DFT results

Crystal & Symmetry & Functional & Mean clamped-ion dielectric constant & Static refractive index n(0) averaged over directions & Lowest zone-center optical phonon frequency (negative if imaginary) [cm-1] \\
\hline
tetragonal Na$_{2}$Bi$_{2}$O$_{2}$SSe & P4mm & DFT-PBEsol & 8.336 & 2.887 & 11.09 \\